Calculated properties

When Ba7In3O2 (Cmmm) is calculated with r²SCAN, the E_hull is 7 meV atom⁻¹, the atomization energy per atom is 3.52 eV/atom, the density of states at the Fermi level is 0.54 per eV per atom, the γ_bare is 15.2 mJ/(mol K²) and the density ρ is 5.52 g/cm³.

When TiCr2Se6 (C2/m) is calculated with r2SCAN+rVV10, the E_hull is 44 meV atom⁻¹, the atomization energy per atom is 4.03 eV/atom, the density of states at the Fermi level is 0.43 per eV per atom, the γ_bare is 9.18 mJ/(mol K²) and the density ρ is 5.39 g/cm³.

When InCo4Dy7Ge12 (P4/m) is calculated with r²SCAN, the E_hull is 0.0 meV atom⁻¹, the density of states at the Fermi level is 0.42 per eV per atom, the γ_bare is 24.0 mJ/(mol K²) and the density ρ is 8.84 g/cm³.

When AlGa4In3Ba2 (P-4m2) is calculated with r²SCAN, the E_hull is 37 meV atom⁻¹, the atomization energy per atom is 3.08 eV/atom, the density of states at the Fermi level is 0.25 per eV per atom, the γ_bare is 6.0 mJ/(mol K²) and the density ρ is 6.05 g/cm³.

When NbMo2 (I4/mmm) is calculated with r²SCAN, the E_hull is 0.0 meV atom⁻¹, the atomization energy per atom is 6.01 eV/atom, the density of states at the Fermi level is 0.45 per eV per atom, the γ_bare is 3.15 mJ/(mol K²) and the density ρ is 9.63 g/cm³.

We ran r2SCAN+rVV10 on NiNb2Te2Se4 (C2/m) and found that its E_hull is 121 meV atom⁻¹, its atomization energy per atom is 4.44 eV/atom, its density of states at the Fermi level is 0.25 per eV per atom, its γ_bare is 5.22 mJ/(mol K²), its density ρ is 6.26 g/cm³ and its formation energy E_f calculated with spin–orbit coupling (SOC) is -0.632 eV/atom.

When SnGa3Sc4 (Imm2) is calculated with r²SCAN, the E_hull is 28 meV atom⁻¹, the atomization energy per atom is 4.15 eV/atom, the density of states at the Fermi level is 0.76 per eV per atom, the γ_bare is 14.32 mJ/(mol K²), the density ρ is 5.04 g/cm³ and the formation energy E_f calculated with spin–orbit coupling (SOC) is -0.669 eV/atom.

When PtCaSr3 (C2/c) is calculated with r2SCAN+rVV10, the E_hull is 38 meV atom⁻¹, the atomization energy per atom is 3.26 eV/atom, the density of states at the Fermi level is 0.55 per eV per atom, the γ_bare is 6.50 mJ/(mol K²), the density ρ is 3.89 g/cm³ and the formation energy E_f calculated with spin–orbit coupling (SOC) is -0.397 eV/atom.

When Sc3Co4Al (Pmmm) is calculated with r²SCAN, the E_hull is 49 meV atom⁻¹, the atomization energy per atom is 4.63 eV/atom, the density of states at the Fermi level is 0.30 per eV per atom, the γ_bare is 5.68 mJ/(mol K²) and the density ρ is 5.74 g/cm³.

When InTi4GeC2 (P-6m2) is calculated with r²SCAN, the E_hull is 9 meV atom⁻¹, the atomization energy per atom is 5.87 eV/atom, the density of states at the Fermi level is 0.38 per eV per atom, the γ_bare is 7.12 mJ/(mol K²) and the density ρ is 5.91 g/cm³.

We ran r²SCAN on PdRhLa2 (P2_1/m) and found that its E_hull is 5 meV atom⁻¹, its atomization energy per atom is 5.18 eV/atom, its density of states at the Fermi level is 0.60 per eV per atom, its γ_bare is 5.68 mJ/(mol K²) and its density ρ is 8.20 g/cm³.

When Sr2Rh4Sn3 (Cmce) is calculated with r²SCAN, the E_hull is 38 meV atom⁻¹, the atomization energy per atom is 4.50 eV/atom, the density of states at the Fermi level is 0.41 per eV per atom, the γ_bare is 8.73 mJ/(mol K²), the density ρ is 8.41 g/cm³ and the formation energy E_f calculated with spin–orbit coupling (SOC) is -0.597 eV/atom.

When Al7Cu5Mg (Imm2) is calculated with r²SCAN, the E_hull is 41 meV atom⁻¹, the atomization energy per atom is 3.75 eV/atom, the density of states at the Fermi level is 0.25 per eV per atom, the γ_bare is 7.8 mJ/(mol K²) and the density ρ is 4.74 g/cm³.

When RuCoP (P4/nmm) is calculated with r²SCAN, the E_hull is 34 meV atom⁻¹, the atomization energy per atom is 5.26 eV/atom, the density of states at the Fermi level is 0.29 per eV per atom, the γ_bare is 2.04 mJ/(mol K²) and the density ρ is 8.93 g/cm³.

When RaFe2CmO5 (P4/mmm) is calculated with r2SCAN+U, the E_hull is 22 meV atom⁻¹, the density of states at the Fermi level is 0.06 per eV per atom, the γ_bare is 0.18 ×10⁻⁴ k_B/K per atom, the density ρ is 9.00 g/cm³, the total magnetization is 0.00 μB per formula unit and the formation energy E_f calculated with spin–orbit coupling (SOC) is -2.450 eV/atom.

We ran r²SCAN on Pt12CrTi3 (P4/mmm) and found that its E_hull is 0.0 meV atom⁻¹, its atomization energy per atom is 6.15 eV/atom, its density of states at the Fermi level is 0.52 per eV per atom, its γ_bare is 19.5 mJ/(mol K²), its density ρ is 17.52 g/cm³ and its formation energy E_f calculated with spin–orbit coupling (SOC) is -0.770 eV/atom.

We ran r²SCAN on Co2FeGe4 (C2/m) and found that its E_hull is 171 meV atom⁻¹, its atomization energy per atom is 4.18 eV/atom, its density of states at the Fermi level is 0.05 per eV per atom, its γ_bare is 0.84 mJ/(mol K²) and its density ρ is 7.61 g/cm³.

We ran r²SCAN on Heusler GaFeNi2 and found that its E_hull is 29 meV atom⁻¹, its atomization energy per atom is 4.44 eV/atom, its density of states at the Fermi level is 0.92 per eV per atom, its γ_bare is 8.72 mJ/(mol K²) and its density ρ is 8.68 g/cm³.

When Nb4ZnC2Sb (P-6m2) is calculated with r²SCAN, the E_hull is 107 meV atom⁻¹, the atomization energy per atom is 6.05 eV/atom, the density of states at the Fermi level is 0.42 per eV per atom, the γ_bare is 7.84 mJ/(mol K²), the density ρ is 7.96 g/cm³ and the formation energy E_f calculated with spin–orbit coupling (SOC) is -0.424 eV/atom.

We ran r2SCAN+rVV10 on ZnCe4Se3 (Pm-3m) and found that its E_hull is 39 meV atom⁻¹, its atomization energy per atom is 5.02 eV/atom, its density of states at the Fermi level is 0.65 per eV per atom, its γ_bare is 12.24 mJ/(mol K²) and its density ρ is 6.54 g/cm³.

We ran r²SCAN on SnHf (P2_13) and found that its E_hull is 98 meV atom⁻¹, its atomization energy per atom is 5.11 eV/atom, its density of states at the Fermi level is 0.86 per eV per atom, its γ_bare is 4.06 mJ/(mol K²), its density ρ is 10.99 g/cm³ and its formation energy E_f calculated with spin–orbit coupling (SOC) is -0.300 eV/atom.

We ran r²SCAN on γ-Ni3Mo and found that its E_hull is 0.0 meV atom⁻¹, its atomization energy per atom is 4.95 eV/atom, its density of states at the Fermi level is 0.75 per eV per atom, its γ_bare is 7.12 mJ/(mol K²) and its density ρ is 9.79 g/cm³.

We ran r2SCAN+rVV10 on Y4Sb2AsTe (P2/m) and found that its E_hull is 35 meV atom⁻¹, its atomization energy per atom is 5.14 eV/atom, its density of states at the Fermi level is 0.23 per eV per atom, its γ_bare is 4.32 mJ/(mol K²), its density ρ is 5.93 g/cm³ and its formation energy E_f calculated with spin–orbit coupling (SOC) is -1.568 eV/atom.

We ran r²SCAN on Hf2CuZn6 (P-3m1) and found that its E_hull is 61 meV atom⁻¹, its atomization energy per atom is 3.00 eV/atom, its density of states at the Fermi level is 0.58 per eV per atom, its γ_bare is 12.33 mJ/(mol K²), its density ρ is 9.76 g/cm³ and its formation energy E_f calculated with spin–orbit coupling (SOC) is -0.174 eV/atom.

When Cu2MgY6 (Immm) is calculated with r²SCAN, the E_hull is 23 meV atom⁻¹, the atomization energy per atom is 3.91 eV/atom, the density of states at the Fermi level is 0.84 per eV per atom, the γ_bare is 17.91 mJ/(mol K²) and the density ρ is 4.68 g/cm³.

We ran r²SCAN on ZnAu3Ag4 (Immm) and found that its E_hull is 63 meV atom⁻¹, its atomization energy per atom is 2.95 eV/atom, its density of states at the Fermi level is 0.27 per eV per atom, its γ_bare is 5.20 mJ/(mol K²), its density ρ is 13.22 g/cm³ and its formation energy E_f calculated with spin–orbit coupling (SOC) is -0.049 eV/atom.

When MoW2Ta (Pmmm) is calculated with r²SCAN, the E_hull is 13 meV atom⁻¹, the atomization energy per atom is 7.49 eV/atom, the density of states at the Fermi level is 0.37 per eV per atom, the γ_bare is 3.52 mJ/(mol K²), the density ρ is 16.47 g/cm³ and the formation energy E_f calculated with spin–orbit coupling (SOC) is -0.112 eV/atom.

When CaRh4In (F-43m) is calculated with r²SCAN, the E_hull is 85 meV atom⁻¹, the atomization energy per atom is 4.68 eV/atom, the density of states at the Fermi level is 0.72 per eV per atom, the γ_bare is 10.26 mJ/(mol K²) and the density ρ is 9.28 g/cm³.

When IrRhNi2 (I-4m2) is calculated with r²SCAN, the E_hull is 24 meV atom⁻¹, the atomization energy per atom is 5.46 eV/atom, the density of states at the Fermi level is 1.12 per eV per atom, the γ_bare is 10.56 mJ/(mol K²), the density ρ is 13.95 g/cm³ and the formation energy E_f calculated with spin–orbit coupling (SOC) is 0.000 eV/atom.

We ran r²SCAN on Y2MgCu (P4/mmm) and found that its E_hull is 24 meV atom⁻¹, its atomization energy per atom is 3.61 eV/atom, its density of states at the Fermi level is 0.64 per eV per atom, its γ_bare is 6.08 mJ/(mol K²) and its density ρ is 4.51 g/cm³.

When Cr8Nb3Si8 (Pnma) is calculated with r²SCAN, the E_hull is 0.0 meV atom⁻¹, the atomization energy per atom is 4.83 eV/atom, the density of states at the Fermi level is 0.57 per eV per atom, the γ_bare is 25.7 mJ/(mol K²) and the density ρ is 6.03 g/cm³.

We ran r²SCAN on Ti2WP2 (P4/mbm) and found that its E_hull is 129 meV atom⁻¹, its atomization energy per atom is 5.74 eV/atom, its density of states at the Fermi level is 0.50 per eV per atom, its γ_bare is 5.85 mJ/(mol K²), its density ρ is 8.06 g/cm³ and its formation energy E_f calculated with spin–orbit coupling (SOC) is -0.912 eV/atom.